r²SCAN+rVV10 predicts that SrMnGe in P4/nmm has a volume of the conventional unit cell of 142.3 Å³, a number of atoms in the cell of 6 and a volume per atom of 23.72 Å³.